Compound & Space group & System & Theory & Remark & Result \\
\hline
Rb2PbCd2Se4 & C2/m, no. 12 & +2% uniaxial strain parallel to [010] & HSE & - & computed band gap 2.03 eV \\
VPd8In2 & C2/m & - & r²SCAN & - & quadrupole coupling size (In) 83.4 MHz; highest NQR line (In) 13.7 MHz \\
Ag3Zn7Al2 & P2/m & - & r²SCAN & - & formation energy 0.06 eV/atom \\
(100)-oriented BaAuSn surface & Imm2, no. 44 & 4.9 Å thick layer & HSE & - & computed band gap 0.35 eV \\
ScVB4 & P6/mmm, no. 191 & - & r²SCAN & - & shear modulus 247 GPa; Young's modulus 551 GPa; Poisson ratio 0.12; density 4.39 g/cm³; hydrostatic bulk modulus 237 GPa; universal anisotropy index 0.12 \\
AgSO3F & P21 & - & r²SCAN & - & elastic constant (C44) 5.5 GPa; elastic constant (C55) 5.9 GPa; elastic constant (C66) 11.7 GPa; elastic constant (C15) -1.3 GPa; elastic constant (C25) -2.4 GPa; elastic constant (C35) -1.0 GPa \\
BaCuP & P-6m2, no. 187 & - & r²SCAN & signs depend on the cell's orientation & piezoelectric stress coefficient (e22) -0.28 C/m² \\
Ba2P2TeO9 & P-1, no. 2 & 600 K & r²SCAN & - & lattice thermal conductivity (a) 0.85 W/(m K); lattice thermal conductivity (b) 1.0 W/(m K); lattice thermal conductivity (c) 0.95 W/(m K) \\
Rb3PuO4(OH)2·3H2O & C2/c, no. 15 & - & r2SCAN+U & - & nearest neighbours (O–H) 0.97 Å; nearest neighbours (Pu–O) 1.85 Å; nearest neighbours (Rb–O) 2.90 Å \\
ZnBeSi2N4 & I-4, no. 82 & n-type conduction & HSE06+SOC & - & highest power factor over relaxation time (with a coefficient of at least 100 microvolt per K, 300 K) 2.9 ×10¹⁰ W/(m K² s); highest power factor over relaxation time (with a coefficient of at least 100 microvolt per K, 600 K) 8.1 ×10¹⁰ W/(m K² s); highest power factor over relaxation time (with a coefficient of at least 100 microvolt per K, 900 K) 20 ×10¹⁰ W/(m K² s) \\
Sr3Rh8B6 & Fmmm & neutral Rh vacancy (site 3 of 3), 34-atom cell, from the pure elements & HSE & doubtful: it includes the strain energy of another functional's geometry & formation energy 3.30 eV \\
Si2Se3S & Cm, no. 8 & - & r2SCAN+rVV10 & - & electron density of states mass 1.0 m_e; effective density of conduction states at 300 K 2.5e+19 per cm³; distance to the next conduction band 1.31 eV; hole mass 1.7 m_e; hole density of states mass 2.8 m_e; effective density of valence states at 300 K 1.2e+20 per cm³ \\
WNb2Mo4 & R3m, no. 160 & - & PET-OMAD-S (machine-learned potential) & - & lowest optical phonon at the zone centre (negative if imaginary) 35.14 cm⁻¹ \\
Be3Mn4Ge3O12S & P-43n, no. 218 & - & r2SCAN+U & - & mean on site force constant (Be) 247 N/m; mean on site force constant (Mn) 154 N/m; mean on site force constant (Ge) 615 N/m; mean on site force constant (O) 284 N/m; mean on site force constant (S) 120 N/m \\
CdVO3 & P-1, no. 2 & - & rev-vdW-DF2 & - & bulk modulus 35 GPa \\
Mg10N4SeS3 & P1, no. 1 & - & HSE12s+SOC & - & computed band gap 2.44 eV \\
(100)-oriented La3Ag4Si4 surface & Immm, no. 71 & La3Ag4Si4-terminated, with La3Ag4Si4 beneath & r²SCAN & - & surface energy 1.37 J/m2 \\
Pd5Pt4Ga4 & I4/m, no. 87 & - & r²SCAN & - & colour CIELAB (L*) 80; colour CIELAB (a*) 0.00; colour CIELAB (b*) 8; colour CIELAB (C*) 8 \\
RbNaSe3 & Cmc21 & - & HSE & - & computed least direct gap 1.88 eV; computed band gap with spin-orbit coupling 1.76 eV \\
Ag2Ga2Se3S & C2, no. 5 & F_S center & r2SCAN with HSE06 band edges & - & zero phonon line (hole capture at charge -1) 0.88 eV; relaxation energy (hole capture at charge -1) 0.30 eV; mean phonon energy (hole capture at charge -1) 18 meV; lower bound on the Huang Rhys factor (hole capture at charge -1) 17.1; classical barrier to nonradiative capture (hole capture at charge -1) 0.27 eV; emission peak if radiative (hole capture at charge -1) 0.58 eV \\
Bi2Fe4O9 & Pbam & - & r2SCAN+U & - & bulk over shear modulus 1.96; longitudinal sound speed 4.85 km/s; transverse sound speed 2.67 km/s; mean sound speed 2.98 km/s; Debye temperature 371 K; minimum lattice thermal conductivity 0.99 W/(m K) \\
Rb3Na3MnBr8 & R-3m, no. 166 & - & r2SCAN+U+rVV10 & - & magnetisation 0.12 T \\
CdZn2S3 & Cc, no. 9 & Li_Cd center, defect formation energy minimized over growth conditions & r2SCAN with HSE06 band edges & - & formation energy with Fermi level at valence band top (charge +1) 0.99 eV; formation energy with Fermi level at valence band top (charge -1) 1.47 eV \\
HfV5Mo6 & Immm, no. 71 & - & r²SCAN & - & volume 14.9 Å³/atom \\